First-principles data

At the r²SCAN shifted to the HSE06 gap level, Ba2HfF8 [#62] shows an onset of direct absorption at 1 per μm of 9.31 eV, a computed onset above band gap of 0.08 eV, an onset of direct absorption at 10 per μm of 10.02 eV, a direct absorption at 589 nm of 0.00 per μm and an efficiency of an ideal solar cell 0.5 μm thick by direct absorption of 0.0 %.
According to r2SCAN meta-GGA, FePd5Cu4 [P4/mmm] has an electrons per atom (filled shells, Fe 3d) of 6.4, a band centre from the Fermi level (filled shells, Fe 3d) of -3.96 eV, an electrons per atom (filled shells, Pd 4d) of 9.5, a band centre from the Fermi level (filled shells, Pd 4d) of -2.84 eV, an electrons per atom (filled shells, Cu 3d) of 9.8 and a band centre from the Fermi level (filled shells, Cu 3d) of -2.07 eV.
At the DFT (PBEsol) level, neutral H at an interstitial site in HfZn8 [#139] (27-atom cell, Hf-rich) shows a formation energy of 0.1 eV.
At the r2SCAN meta-GGA level, ZrIrCu4 [F-43m] shows a shear modulus of 73.6 GPa, a Young's modulus of 196 GPa, a Poisson ratio of 0.33, a density of 11.3 g/cm³, a hydrostatic bulk modulus of 194 GPa and a universal anisotropy index of 0.06.
At the rev-vdW-DF2 level, Ge2Cu3ZnO6 [#99] (remark: doubtful) shows a magnetic moment of 0.0 μB per atom.
At the DFT (PBEsol) level, the (10-11) surface of Au3In3Sb [R-3] (13.2 Å film) shows a work function of 4.3 eV.
At the r2SCAN meta-GGA level, La5Sn11 [Immm] shows a permittivity at 633 nm (ε1) of -3.2 and a permittivity at 633 nm (ε2) of 19.
According to r2SCAN meta-GGA, Ni2RuInC [#123] has a reflectance (450 nm) of 40 %, a reflectance (550 nm) of 45 %, a reflectance (633 nm) of 50 % and a reflectance (650 nm) of 50 %.
According to r2SCAN meta-GGA, Ti6Sn2N [#164] (remark: the magnetic order is undecided) has a largest atomic moment of 0.23 μB, a magnetisation of 0.00 T, a size of the spin polarisation at Fermi level of 0.00 % and a lead of parallel spins over the best other order of -3 meV per magnetic atom.
According to r²SCAN+rVV10, a (0001)-oriented surface of Bi2Mn(TeO6)(SeO4)2 [#163] has a surface semilocal ionisation energy of 9.55 eV and a surface semilocal electron affinity of 7.41 eV.
At the DFT (PBEsol) level, a Fe dopant on an In site in Cu3Au-type Ni3In (1 in 8) shows a density of states within about 0.4 eV of the Fermi level of 1.059 states/eV per atom, a spin polarisation near the Fermi level of -28.42 %, a net spin moment of the cell of 9.784 μB and a largest spin moment on one atom of 2.890 μB.
At the r²SCAN+U level, MnWO3F2 [#63] (remark: without LO-TO splitting) shows a highest zone-center phonon of 986 cm⁻¹.
At the HSE06 + SOC level, conduction-band electrons in RbAu(SO4)2 [#2] (remark: The electrons are so heavy that they may hop rather than move in bands, which the calculation assumes) shows a highest power factor over relaxation time (300 K) of 5.1 ×10¹⁰ W/(m K² s), a highest power factor over relaxation time (600 K) of 3.8 ×10¹⁰ W/(m K² s) and a highest power factor over relaxation time (900 K) of 2.8 ×10¹⁰ W/(m K² s).
At the r2SCAN meta-GGA level, Sc6Mg2O [#225] shows a shear modulus of 43.8 GPa, a Young's modulus of 107 GPa, a Poisson ratio of 0.23, a density of 2.95 g/cm³, a hydrostatic bulk modulus of 65.3 GPa and a universal anisotropy index of 0.94.
At the r2SCAN meta-GGA level, Zr2WAl3 [#166] shows an interband ε2 (3 eV) of 16 and an interband ε2 (5 eV) of 7.6.
At the r²SCAN+rVV10 level, Rb2AgCuCl4 [Fddd] shows a distance to the next valence band of 0.00 eV.
According to r²SCAN+rVV10 shifted to the HSE06 gap, CeSeBr [#14] has a refractive index at 589 nm (nearly perpendicular to the bc plane) of 2.10, a refractive index at 589 nm (at 3° from c) of 2.21 and a refractive index at 589 nm (along b) of 2.22.
According to WC, AuInSb [#156] has a computed band gap of 0.0 eV.
According to SOGGA11, Li3Y3Pd2PtSi3 [Cm] (Cm order) has an electron effective mass of 0.50 electron masses.
According to r2SCAN meta-GGA, Cs2TiBr4Cl2 [#139] has a lattice constant a of 7.540 Å, a lattice constant c of 10.73 Å, a density of 3.834 g/cm³, a mean distance to the nearest neighbour of 2.747 Å and a mean distance from Cl to its nearest neighbour of 2.344 Å.
At the r2SCAN meta-GGA level, Au8ZnAl2 [#12] shows a mean Bader basin volume (Au) of 20.7 Å³, a mean Bader basin volume (Zn) of 13.2 Å³ and a mean Bader basin volume (Al) of 6.0 Å³.
According to PET-OMat-S (machine-learned potential), Au3AsTe4 [#121] (remark: without LO-TO splitting) has a highest zone-center phonon of 149 cm⁻¹.
At the r²SCAN+rVV10 level, MgBr2(0001) deposited on RbLaSe2(0001) shows a work of separation of 0.118 J/m², a shortest distance across of 3.33 Å and an interface dipole of 0.200 eV.
According to PBE0@PBE, Rb2Sn2O3 [#166] (+1.2% shear strain between [1-100] and [0001]) has a computed smallest direct gap of 2.331 eV.
According to DFT-LDA, MgZr4N5 [I4/m] has a density of 6.75 g/cm³, an energy above competing phases of 8 meV/atom and a states at Fermi level of 0.21 per eV per atom.
At the HSE06 hybrid DFT level, Ag2Cu7 [#162] (on the lattice of Ni2Cu7) shows a density of states within about 0.2 eV of the Fermi level of 0.205 states/eV per atom.
According to r2SCAN meta-GGA, AuInGeS3 [#63] has an energy above hull of 81 meV/atom, a cohesive energy of 3.48 eV/atom, a density of 6.16 g/cm³ and a formation energy with spin-orbit coupling of -0.384 eV/atom.
At the r²SCAN+U level, Na2ThPuF8 [#119] shows a site moments (Th) of 0.07 μB and a site moments (Pu) of 5.16 μB.
According to r2SCAN meta-GGA, Sc2RuIn [#123] (at 3 GPa) has a density of states within about 0.2 eV of the Fermi level of 0.312 states/eV per atom and a mean Fermi velocity of 6.075 10⁵ m/s.
At the r²SCAN+U level, CuVO4 [#60] shows a formation energy of -1.5 eV per atom.
At the HSE06 hybrid DFT level, chalcopyrite CuAlTe2 shows a computed smallest direct gap of 2.200 eV and a hole mass (harmonic mean over directions) of 0.337 m_e. As measured, it has a band gap of 2.06 eV (chalcopyrite, 300 K).
At the PBEsol+DMFT at 600 K with a fixed double counting level, Sc4Mn2CH [#227] (double counting: fixed, bands: pbesol, kelvin: 600) shows a magnetic ions' share of the states at the poorer edge of the gap by DMFT, taken as 0 if there is no gap or a wide band sets it of 0.00 %.